{"formula": "scandium zirconium nitride (Sc3ZrN4)", "sg": "#65", "xc": "r2SCAN", "plasma energy [eV]": 5.1, "root mean square Fermi speed [×10⁶ m/s]": 0.87, "coupling weighted logarithmic mean phonon energy [meV]": 47, "coupling weighted root mean square phonon energy [meV]": 52, "lambda times mean square phonon energy [meV²]": 780, "phonon energy below which half of lambda lies [meV]": 57}
{"formula": "intermetallic Hf6NiGa2", "sg": "#189", "xc": "PBEsol with spin–orbit coupling", "plasma energy [eV]": 3.8, "root mean square Fermi speed [×10⁶ m/s]": 0.34, "states of both spins at Fermi level [per eV per atom]": 0.90, "electron phonon coupling lambda": 0.77, "transport electron phonon coupling": 1.14, "phonon energy below which half of the transport coupling lies [meV]": 7.9}
{"formula": "tulameenite (FePt2Cu)", "xc": "PBEsol", "plasma energy (carriers by spin, each) [eV]": 1.9, "states at Fermi level (carriers by spin, each) [per eV per atom]": 0.22, "electron phonon coupling lambda (carriers by spin, each)": 0.11, "transport electron phonon coupling (carriers by spin, each)": 0.14}
{"formula": "hafnium thallium carbide (Hf2TlC)", "sg": "#194", "xc": "r2SCAN", "plasma energy [eV]": 4.2, "root mean square Fermi speed [×10⁶ m/s]": 0.74, "states of both spins at Fermi level [per eV per atom]": 0.22, "electron phonon coupling lambda": 0.17, "transport electron phonon coupling": 0.19, "phonon energy below which half of the transport coupling lies [meV]": 16}
{"formula": "Sc4Sn2CN", "sg": "P-3m1", "xc": "r2SCAN", "plasma energy (a) [eV]": 5.2, "plasma energy (c) [eV]": 1.3}
{"formula": "intermetallic Hf2Nb2Zn", "sg": "#139", "xc": "PBEsol with spin–orbit coupling", "plasma energy [eV]": 5.1, "root mean square Fermi speed [×10⁶ m/s]": 0.40, "states of both spins at Fermi level [per eV per atom]": 1.12, "electron phonon coupling lambda": 0.81, "transport electron phonon coupling": 0.79, "phonon energy below which half of the transport coupling lies [meV]": 15}
{"formula": "CsCl-type TiRu", "xc": "r2SCAN", "plasma energy [eV]": 4.7, "root mean square Fermi speed [×10⁶ m/s]": 0.74, "states of both spins at Fermi level [per eV per atom]": 0.23, "electron phonon coupling lambda": 0.13, "transport electron phonon coupling": 0.12, "phonon energy below which half of the transport coupling lies [meV]": 27}
{"formula": "intermetallic LaMgAg", "sg": "#189", "xc": "r2SCAN", "plasma energy [eV]": 3.1, "root mean square Fermi speed [×10⁶ m/s]": 0.31, "coupling weighted logarithmic mean phonon energy [meV]": 8.6, "coupling weighted root mean square phonon energy [meV]": 11, "lambda times mean square phonon energy [meV²]": 87, "phonon energy below which half of lambda lies [meV]": 8.2}